Calculated properties

| Formula | Symmetry | Functional | Average Bader charge of Fr [e] | Average Bader charge of W [e] | Average Bader charge of H [e] |
|---|---|---|---|---|---|
| Fr3WH7 | Fmm2 | r2SCAN | 0.80 | 1.45 | -0.55 |